r2SCAN+D3(BJ) predicts that a neutral In-on-Ga antisite (site 5 of 6) in InGa6Sb7 (space group Cm) (42-atom cell, from the pure elements) has a defect formation enthalpy ΔH$_{f}$ of 0.08 eV.

DFT-PBEsol gives a neutral vacancy on the Cu sublattice in CuMnZn$_{6}$ (space group P4/mmm) (32-atom cell, chemical potentials of the pure elements) a defect formation enthalpy ΔH$_{f}$ of 0.71 eV.

hybrid DFT (HSE06) predicts that a neutral Ag antisite on the P site in Ag$_{2}$NaPS$_{4}$ (space group I$\bar{4}$2m) (32-atom cell, chemical potentials of the pure elements) (remark: doubtful: it includes the strain energy of another functional's geometry) has a defect formation enthalpy ΔH$_{f}$ of 5.96 eV.

r2SCAN+rVV10 gives a neutral vacancy on the Pb sublattice in O$_{17}$Pb$_{15}$Ti (space group Pmm2) (2h site at (0.5, 0.44, 0.5), Pb-rich conditions) a defect formation enthalpy ΔH$_{f}$ of 4.29 eV.

hybrid DFT (HSE06) predicts that a neutral vacancy on the Sn sublattice (site 1 of 2) in HfPtS$_{8}$Sn$_{2}$ (space group P3m1) (36-atom cell, chemical potentials of the pure elements) (remark: doubtful: it includes the strain energy of another functional's geometry) has a defect formation enthalpy ΔH$_{f}$ of 3.18 eV.

hybrid DFT (HSE06) predicts that a neutral O interstitial in GaHfRh$_{6}$ (space group P4/mmm) (32-atom cell, chemical potentials of the pure elements) (remark: doubtful: it includes the strain energy of another functional's geometry) has a defect formation enthalpy ΔH$_{f}$ of -0.79 eV.

PET-OMAD-S (machine-learned potential) predicts that a neutral vacancy on the Ca sublattice in Ca$_{2}$Ge$_{3}$Ir$_{4}$Zn (space group P$\bar{4}$m2) (30-atom cell, chemical potentials of the pure elements) has a defect formation enthalpy ΔH$_{f}$ of 3.66 eV.

DFT (r2SCAN) predicts that a neutral vacancy on the Hf sublattice in ordered Hf$_{0.5}$Ti$_{0.5}$O$_{2}$ (space group P$\bar{1}$) (Hf-rich) has a defect formation enthalpy ΔH$_{f}$ of 15.28 eV.

DFT (r2SCAN) predicts that a neutral vacancy on the Ti sublattice in L21 Co$_{2}$SiTi (Ti-rich) has a defect formation enthalpy ΔH$_{f}$ of 3.41 eV.

r2SCAN+rVV10 predicts that a neutral vacancy on the Te sublattice in Be$_{2}$CuGaTe$_{4}$ (space group I$\bar{4}$2m) (Te-rich) has a defect formation enthalpy ΔH$_{f}$ of 3.07 eV.

SCAN+rVV10 gives a neutral vacancy on the Cl sublattice (3-fold site) in Cl$_{3}$NY$_{2}$ (space group Pbcn) (24-atom cell, chemical potentials of the pure elements) (remark: doubtful: it includes the strain energy of another functional's geometry) a defect formation enthalpy ΔH$_{f}$ of 4.78 eV.

r2SCAN+SOC predicts that a neutral vacancy on the Nb sublattice (next to 4 Nb and 4 Ti) in Nb$_{3}$Ti (space group Fm$\bar{3}$m) (Ti-rich case, periodic cell with 32 atoms) (remark: doubtful) has a defect formation enthalpy ΔH$_{f}$ of 2.29 eV.